At the DFT (r2SCAN) level, tetragonal AgBa3 (P4/mmm) shows an asymmetry parameter of the electric field gradient at Ag of 0.00.
At the DFT (r2SCAN) level, tetragonal AgPtIr (P4/nmm) shows an asymmetry parameter of the electric field gradient at Ag of 0.00.